DFT results

VCu3Se4 (space group P-43m)
functional: PET-OMat-S (machine-learned potential)
volume of the conventional unit cell (8 atoms): 177.5 Å³